tetragonal LaYCuAg in P4mm, No. 99 by r2SCAN meta-GGA → electron occupation of the 5d subshell per lanthanum atom 2.4, DOS-weighted average of E − E_F over occupied La 5d states -1.67 eV, electron occupation of the 4f subshell per lanthanum atom 0.2, DOS-weighted average of E − E_F over occupied La 4f states -1.28 eV, electron occupation of the 4d subshell per yttrium atom 2.2, DOS-weighted average of E − E_F over occupied Y 4d states -1.92 eV
monoclinic HfF₄ in C2/c, No. 15 by r2SCAN meta-GGA (remark: without LO-TO splitting) → highest phonon wavenumber at q = 0 (without LO–TO splitting) 679 cm⁻¹
KCaP in P-62m by r2SCAN meta-GGA → mean atomic volume 28.0 Å³/atom
Nb₀.₇₄Te₀.₂₆O₂.₃₇ glass by r2SCAN+rVV10 (remark: a learned potential made the glass) → density ρ 4.559 g/cm³, Young's modulus E 61.914 GPa, average cation coordination number 5.101, mean bond length ⟨d⟩ 1.954 Å, formation energy per atom -2.439 eV/atom
rhombohedral Y₃ZrCo₈ in R3m, No. 160 by r2SCAN meta-GGA → magnetic moment 0.62 μB/atom
triclinic C₂₀H₁₄CdO₁₀ in P1̄, No. 2 by r2SCAN+rVV10 → B/G ratio 2.42, compressional wave velocity 4.04 km/s, speed of sound (transverse waves) 2.09 km/s, average acoustic velocity 2.34 km/s, Debye temp. 328 K, minimum lattice thermal conductivity 1.0 W/m-K
Cd2OS in Cm, at 300 K by r2SCAN meta-GGA → size of cubic forces relative to harmonic forces in per cent for classical thermal motion 25, percent of heat-carrying phonon scattering due to four-phonon processes 17, percentage contribution of tunneling to thermal conductivity 3
cubic CaPdTe in F4̄3m, No. 216 by rVV10 → lowest Γ-point phonon frequency excluding acoustic modes (imaginary reported as negative) 92.84 cm⁻¹